At the PBE level, Mg2Bi in P-6m2 shows a volume of the unit cell (Z = 1) of 79.48 Å³. According to WC, Al4As3P in P-43m has a volume of the unit cell of 181.0 Å³ and a number of formula units Z of 1. According to r2SCAN, Hg3SSe2 in Cc has a volume of the unit cell of 679.9 Å³ and a number of atoms in the cell of 24. According to PBEsol, SrAg2S2 in P-3m1 has a volume of the unit cell (Z = 1) of 106.4 Å³.